Computed values

Formula & Space group & Case & Functional & Remark & Result \\
\hline
orthorhombic Sr2Pt3Al9 & Cmcm, no. 63 & - & r2SCAN & - & absorptive part ε2 of the interband dielectric function averaged from 800 to 2500 nm 12 \\
Zr6NiIr5 & Immm & - & r2SCAN & - & electronic density of states at the Fermi level N(EF) 0.63 per eV per atom \\
trigonal Mo3Co4Sn2 & P-3m1, no. 164 & +3.38% [1-100]/[0001] shear strain & SCAN+rVV10 & - & calculated energy gap 0.00 eV \\
monoclinic LaMnTeO6 & C2/c, no. 15 & - & r2SCAN+U & - & average spin moment per Mn atom including induced moments 4 Bohr magnetons \\
rhombohedral Ba8BiSb3At4 & R-3m, no. 166 & 121Sb Mössbauer parameters & r2SCAN+rVV10 & - & chemical isomer shift of antimony with respect to InSb 1.15 mm/s; Sb quadrupole interaction eQV_zz -1.99 mm/s; Sb-site Vzz 4.53 ×10²¹ V/m²; EFG asymmetry parameter η at the Sb site 0.08 \\
face-centered cubic Th(100)/orthorhombic LiC(011) & - & - & r2SCAN+rVV10 with HSE06 band edges & this method failed a lab check: a barrier's change between two metals on one substrate & n-SBH 0.84 eV; p-SBH 3.81 eV \\
orthorhombic GaSeS & Pmna, no. 53 & - & r2SCAN & - & atomic volume 24.4 A^3/atom \\
monoclinic CuGaTeSe & Cc, no. 9 & vacant copper site (Va_Cu) & HSE06 & - & trap level Et − Ev (0/−) 0.04 eV; trap depth Ec − Et (0/−) 1.32 eV \\